Simulation summary

compound & symmetry & theory & remark & result \\
\hline
FePdNi$_2$N & P4/mmm, No. 123 & LDA & - & net magnetic moment 3.62 μB/formula unit \\
melilite-type Sr$_2$MnGe$_2$O$_7$ & - & r²SCAN+U & - & net moment 0.00 μB/formula unit \\
V$_2$F$_9$ & P1, No. 1 & r²SCAN+U & - & magnetic moment 1.00 μB per formula unit \\
Mg$_{10}$Ni$_3$O$_{16}$ & C2/m, No. 12 & HSE06 & - & magnetic moment per formula unit 0.00 μB \\
Cu3Au-type TiPt$_3$ & - & r2SCAN & - & magnetic moment per formula unit 0.00 μB \\
MnFeGe$_4$ & Cm, No. 8 & r2SCAN & - & magnetic moment 0.00 μB per formula unit \\
LiSrYMg$_3$N$_4$ & Pc, No. 7 & PBE0 & - & total magnetic moment per formula unit 0.00 μB \\
PbVO3 & P4mm & rev-vdW-DF2 & - & magnetic moment 0.00 μB per formula unit \\
Li$_3$Co$_3$AgO$_6$ & P1, No. 1 & PBE+U & - & net magnetic moment 0.00 μB/formula unit \\
Tb3ThC2 & R-3m & vdW-DF-cx & 4f moments left out & net magnetic moment 0.00 μB per formula unit \\
C$_6$H$_4$FeN$_3$O$_4$S & P$\bar{1}$, No. 2 & r²SCAN+rVV10 & - & net moment per formula unit 0.00 μB \\
TaCoCr & P3m1, No. 156 & PBE & another spin order may be lower & total spin moment per formula unit 3.08 μB \\
K$_3$Na$_2$Sr$_3$Nb$_4$Mo$_4$O$_{24}$ & P4/mmm, No. 123 & r2SCAN & - & magnetic moment 0.42 μB/formula unit \\
MgCo$_2$Sn & Fm$\bar{3}$m, No. 225 & PBE & - & magnetic moment per formula unit 0.00 μB \\
InGa$_2$Sb$_3$ & Cc, No. 9 & HSE06+D3 & - & total magnetic moment 0.00 μB per formula unit \\
Fe$_4$IrPdGe$_2$ & P$\bar{4}$m2, No. 115 & HSE03 & doubtful: it relaxed to a cell whose proportions differ from the given one's by over 8%; another spin order may be lower & net moment 11.91 μB/formula unit \\
Sr$_3$PbSe$_4$ & I4/mmm, No. 139 & r²SCAN+rVV10 & - & total magnetic moment per formula unit 0.00 μB \\
CrTiZrN$_3$ & P3m1, No. 156 & r2SCAN & another spin order may be lower & total moment μ$_{tot}$ 2.31 μB per formula unit \\
Ag$_2$HgSiSe$_4$ & I$\bar{4}$2m, No. 121 & r²SCAN+rVV10 & - & magnetic moment per formula unit 0.00 μB \\
UCCl & C2/m & r²SCAN+rVV10 & - & magnetic moment 0.00 μB per formula unit \\
Heusler Ni$_2$VSn & Fm$\bar{3}$m, No. 225 & PBE+D3 & in its own antiferromagnetic order & total magnetic moment 0.00 μB/formula unit \\
Ti$_4$CuGa$_{11}$ & I4/mmm, No. 139 & r2SCAN & - & total spin moment 0.00 μB/formula unit \\
Rb$_2$Co$_2$NiS$_4$ & Fmmm, No. 69 & r2SCAN & other calculations of this phase find no net moment & total moment μ$_{tot}$ 2.00 μB per formula unit \\
Rb$_5$Lu$_3$F$_{14}$ & P4/mnc, No. 128 & r2SCAN & - & net moment 0.00 μB/formula unit \\